DFT results

We ran HSE06+SOC on InAs/In0.1875Al0.0625Ga0.75As0.375Sb0.625 on InAs(001) and found that its VBO (first layer − the second layer) is -0.437 eV and its computed energy gap of the first layer is 0.300 eV.
When PbTiO3/Pb0.5Sr0.5HfO3 on PrScO3(001) is calculated with a dielectric-dependent hybrid+SOC, the VBO (first layer − the second layer) is 0.284 eV, the computed energy gap of the first layer is 2.304 eV and the computed energy gap of the second layer is 4.147 eV.
We ran HSE06+SOC on GaP0.25Sb0.75/InP on InAs0.5625P0.4375(001) and found that its VBO (first layer − the second layer) is 0.790 eV, its computed energy gap of the first layer is 0.643 eV and its computed energy gap of the second layer is 1.176 eV.
We ran a dielectric-dependent hybrid+SOC on LaLuO3/PbZrO3 on PbZrO3(001) and found that its VBO (first layer − the second layer) is -0.395 eV, its computed energy gap of the first layer is 6.609 eV and its computed energy gap of the second layer is 3.495 eV.
When Al0.9375In0.0625N/Ga0.5Al0.5N on AlN(0001) is calculated with HSE06+SOC (remark: this method failed a lab check: barrier for holes), the VBO (first layer − the second layer) is -0.262 eV.
We ran a dielectric-dependent hybrid+SOC on LaScO3/La0.5Y0.5Al0.25Sc0.75O3 on NdScO3(001) and found that its VBO (first layer − the second layer) is -0.015 eV, its computed energy gap of the first layer is 6.184 eV and its computed energy gap of the second layer is 6.323 eV.
We ran HSE06+SOC on Ga0.75In0.25N/Ga0.1875Al0.8125N on GaN(0001) (remark: this method failed a lab check: barrier for holes) and found that its VBO (first layer − the second layer) is 0.699 eV.
When K0.5Ag0.5NbO3/BaZr0.25Ge0.75O3 on BaZr0.25Ge0.75O3(001) is calculated with a dielectric-dependent hybrid+SOC, the VBO (first layer − the second layer) is 0.053 eV, the computed energy gap of the first layer is 2.712 eV and the computed energy gap of the second layer is 3.768 eV.
We ran a dielectric-dependent hybrid+SOC on BiScO3/BaTiO3 on BaTiO3(001) and found that its VBO (first layer − the second layer) is 0.690 eV, its computed energy gap of the first layer is 3.52 eV and its computed energy gap of the second layer is 3.19 eV.